caesium iodate (CsIO3) (No. 160)
functional: PBEsol
remark: doubtful: two programs disagree under PBEsol
electron effective mass m*: 0.52 m0

Co2Ni (No. 71)
functional: r2SCAN
ρ: 9.19 g/cm^3
energy relative to competing phases: 37 meV atom⁻¹
cohesive energy: 4.68 eV per atom
density of states at the Fermi energy: 1.06 per eV per atom

La2Ni4P3 (I-4m2)
functional: r2SCAN
(ρλ)_max (worst transport axis): 101 ×10⁻¹⁶ Ω m²

thortveitite-type cadmium diarsenate
functional: PBE0
remark: without LO-TO splitting
highest optical phonon frequency at Γ: 967 1/cm